Simulation summary

r²SCAN+rVV10 gives LuSbI6 (space group C2) an EFG Vzz (Lu) of -0.39 ×10²¹ V/m², an EFG asymmetry parameter η at the Lu site of 0.43, a Lu quadrupolar coupling constant CQ (absolute value) of 32.6 MHz, a highest ν_NQR(Lu) of 6.86 MHz, an EFG Vzz (Sb) of -1.28 ×10²¹ V/m² and an EFG asymmetry parameter η at the Sb site of 0.20.
PBE gives BaGa2Si2O8 (space group C2/c) an electronic dielectric constant of 2.84.
PBEsol predicts that ReB3 (space group R-3m) has a DOS within ~0.2 eV of EF of 0.329 states/eV per atom.
r²SCAN predicts that Sc6NiSi2 (space group P-62m) has a Fermi-level DOS projected onto Sc 3d orbitals (per eV per Sc atom) of 0.74, a Fermi-level DOS projected onto Ni 3d orbitals (per eV per Ni atom) of 0.32 and a Fermi-level DOS projected onto Si 3p orbitals (per eV per Si atom) of 0.29.
PBEsol+DMFT gives CdCu4S5 (space group I-4) a largest persistent d-electron local moment in the paramagnet of 0.035 μ_B, a largest instantaneous d-shell magnetic moment of 0.546 μ_B and an effective mass enhancement of 1.038.
HSE06 gives thortveitite-type Zn2P2O7 a heat of formation of -2.10 eV/atom. Experimentally, Zn2P2O7 (C2/c) has a formation enthalpy of -600 kcal/mol, or -2.365 eV/atom (single crystal, 298.15 K).
r²SCAN+rVV10 gives Th4SiPTe2 (space group P2/m) an optical reflectivity R at 450 nm of 30 %, an optical reflectivity R at 550 nm of 28 %, an optical reflectivity R at 633 nm of 28 % and an optical reflectivity R at 650 nm of 30 %.
r²SCAN gives Zn3Ta4O13 (space group P-1) a heat of formation of -2.64 eV/atom.
r²SCAN predicts that CaSmCuO3Cl (space group P4/nmm) has a cv at 298 K of 0.441 J/(g K).
HSE06 gives Ag2SnSe2 (space group C2/c) a calculated energy band gap of 0.07 eV.
r²SCAN+rVV10 predicts that Fr4TlCl5 (space group I4) has a volume per atom of 41.5 Å3/atom.
r²SCAN predicts that NiRhZnIn (space group F-43m) has a calculated energy band gap of 0.00 eV.
r²SCAN+rVV10 gives CHKN2 (space group P212121) a stiffness matrix element C44 of 1.3 GPa, a stiffness matrix element C55 of 7.3 GPa and a stiffness matrix element C66 of 6.2 GPa.
r²SCAN with HSE06 band edges gives Ge_i in orthorhombic Ca2Ge a charge-state transition level (+/0) referenced to the VBM of 0.15 eV, a donor ionization energy (+/0) of 0.59 eV, an acceptor ionization energy (0/-) of 0.36 eV, a charge-state transition level (0/-) under the CBM of 0.38 eV, a charge-state transition level (-/2-) referenced to the VBM of 0.53 eV and a charge-state transition level (-/2-) under the CBM of 0.21 eV.
r²SCAN with HSE06 band edges predicts that F_O in Li3NbO4 (space group P2/c) (4g (0.26, 0.14, 0.02)) has a photoluminescence linewidth at 300 K for recombination of a valence-band hole with the defect in charge state 0 of 0.74 eV.
r²SCAN with HSE06 band edges predicts that N_i in wurtzite BN has an E_ZPL (electron capture, initial charge 0) of 3.53 eV, a reorganization energy for electron capture by the q = 0 defect of 0.66 eV, a mean phonon energy of the q → q − 1 electron-capture transition with q = 0 of 148 meV, a Huang–Rhys factor S (lower bound, electron capture, q = 0) of 4.5, a classical electron capture barrier ΔEb (initial charge 0) of 3.11 eV and a PL peak position for radiative electron capture by the 0 charge state of 2.87 eV.